CoInNi [P3m1, trigonal] by vdW-DF-cx => total spin moment 0.00 μB/formula unit
LaTi7O12 [Im-3, cubic] by hybrid DFT (HSE06) (remark: another spin order may be lower) => total spin moment 7.0 μB/formula unit
LiCaH3 [P4/mbm, tetragonal] by DFT (r2SCAN) => total spin moment 0.00 μB/formula unit
BaLaPd4GeSi3 [P21/m, monoclinic] by DFT (PBEsol) => total spin moment 0.00 μB/formula unit
AgScInO3(OH) [P21/m, monoclinic] by DFT (r2SCAN) => total spin moment 0.00 μB/formula unit
TiTaSe [P4/nmm, tetragonal] by DFT (r2SCAN) => total spin moment 0.00 μB/formula unit
CsFe2OCl5 [C2/m, monoclinic] by r2SCAN+U+rVV10 => total spin moment 0.00 μB/formula unit
Y5NiPb3 [P63/mcm, hexagonal] by DFT (r2SCAN) => total spin moment 0.00 μB/formula unit